Computed values

[MACE-MPA-0 (machine-learned potential)] TiZrSi2O8 in I-4m2: unit cell volume = 256.5 Å³, number of atoms in the cell = 24
[r2SCAN meta-GGA] orthorhombic WRh in Pmma: unit cell volume = 58.48 Å³, number of formula units Z = 2, volume per atom = 14.62 Å³
[r2SCAN meta-GGA] tetragonal Ca2ScRh5Ge2 in P4/mbm: unit cell volume = 343.6 Å³, number of formula units Z = 2
[MACE-MPA-0 (machine-learned potential)] orthorhombic ScAlTa2O8 in Imm2: unit cell volume = 274.2 Å³, number of atoms in the cell = 24